First-principles data

MnI2 (manganese iodide) (I-42d) | r2SCAN+U+rVV10 | magnetic moment 0.00 μB per formula unit
AlTaO4 (I41/a) | DFT (PBEsol) | magnetic moment 0.00 μB per formula unit
RbMnMoF6 (F-43m) | DFT (PBE) | magnetic moment 2.00 μB per formula unit
FeLa (Cmcm) | r2SCAN meta-GGA (remark: another spin order may be lower) | magnetic moment 1.58 μB per formula unit
Cs2SeCl6 (Fm-3m) | r2SCAN+rVV10 | magnetic moment 0.00 μB per formula unit
YCaB3C2 (Amm2) | DFT (PBEsol) | magnetic moment 0.00 μB per formula unit
NiBeLa2O5 (Imma) | r2SCAN+U | magnetic moment 0.00 μB per formula unit
FePS3 (iron phosphorus trisulfide) (C2/m) | BEEF-vdW (remark: in its own antiferromagnetic order) | magnetic moment 0.00 μB per formula unit